Calculated properties

SbNbO4 (No. 119) by SevenNet-0 (machine-learned potential) => unit cell volume 186.3 Å³, number of atoms in the cell 12
BaSn5 (No. 191) by revPBE+D3 => unit cell volume (6 atoms) 172.7 Å³, volume per atom 28.79 Å³
In4S4TeSe (No. 44) by DFT-PBEsol => unit cell volume 616.1 Å³, number of formula units Z 2
AuI (No. 63) by rev-vdW-DF2 (remark: doubtful: it relaxed to a cell whose proportions differ from the given one's by over 8%) => unit cell volume (Z = 4) 270.6 Å³
SrSn2Se4 (No. 36) by DFT-PBE => unit cell volume 790.7 Å³, number of formula units Z 4, volume per atom 28.24 Å³
Ca2NI (No. 166) by r2SCAN+rVV10 => unit cell volume (hexagonal axes) 269.2 Å³, number of formula units Z 3, volume per atom 22.43 Å³
Janus SnSSe (No. 156) by DFT (LDA) => unit cell volume 69.69 Å³, number of formula units Z 1
Y3HfIr4 (No. 123) by DFT-r2SCAN => unit cell volume (8 atoms) 154.5 Å³